Calculations on SV (Cmcm, #63) with r2SCAN meta-GGA yield a total magnetic moment of 0.00 μB per formula unit.
With r2SCAN0, we obtain for Ge₄O₉Rb₂ (P6₃/m, #176) a total magnetic moment of 0.00 μB per formula unit.
Calculations on Ag₃Ni₄ (I4/mmm, #139) with r2SCAN meta-GGA (remark: another spin order may be lower) yield a total magnetic moment of 2.63 μB per formula unit.
With r2SCAN meta-GGA, we obtain for Ge₂La₃Ni₂ (Immm, #71) a total magnetic moment of 0.00 μB per formula unit.
Calculations on TiCuAu (I4mm) with r2SCAN meta-GGA yield a total magnetic moment of 0.00 μB per formula unit.
With DFT (PBEsol), we obtain for CaMo₂O₄ (I4₁/amd, #141) a total magnetic moment of 0.00 μB per formula unit.
Calculations on CrCo5 (Cm) with optB88-vdW (remark: doubtful) yield a total magnetic moment of 4.06 μB per formula unit.
Calculations on Cd2Zn3I8 (P21/m) with r2SCANh yield a total magnetic moment of 0.00 μB per formula unit.